formula, symmetry, method, molar heat capacity Cp at room temperature using the PBEsol functional [J/(mol K)], experiment
calcium ferrite-type MgAl2O4, -, "PBEsol, quasi-harmonic to first order, at constant pressure, with the electrons' part, if any", 123.2, "MgAl2O4 (spinel, Fd-3m): heat capacity 113 J/(mol K)"
Ni2Mn3O8, C2/m, "PBEsol, quasi-harmonic to first order, at constant pressure, with the electrons' part, if any", 239, -
Ti3V2Si3, P63/mcm, "PBEsol, quasi-harmonic to first order, at constant pressure, with the electrons' part, if any", 176.8, -
A15 V3Ge, "Pm-3n, #223", "PBEsol, quasi-harmonic to first order, at constant pressure, with the electrons' part, if any", 96.4, -
LaCuO2, "P63/mmc, #194", "PBEsol, quasi-harmonic to first order, at constant pressure, with the electrons' part, if any", 84.4, -
CaPtO3, "Cmcm, #63", "PBEsol, quasi-harmonic to first order, at constant pressure, with the electrons' part, if any", 96.5, -
Ta3V3C, "Fd-3m, #227", "PBEsol, quasi-harmonic to first order, at constant pressure, with the electrons' part, if any", 156.1, -
Nd2Zn6Ge3, P-62m, "PBEsol, quasi-harmonic to first order, at constant pressure, with the electrons' part, if any", 272, -
Ti10SiSb5, I422, "PBEsol, quasi-harmonic to first order, at constant pressure, with the electrons' part, if any", 386, -
chernovite-(Y) (YAsO4), -, "PBEsol, quasi-harmonic to first order, at constant pressure, with the electrons' part, if any", 111.6, "heat capacity 120.75 J/(mol K) (single crystal, 298.15 K)"
NiZn2, Cmcm, "PBEsol, quasi-harmonic to first order, at constant pressure, with the electrons' part, if any", 73.8, -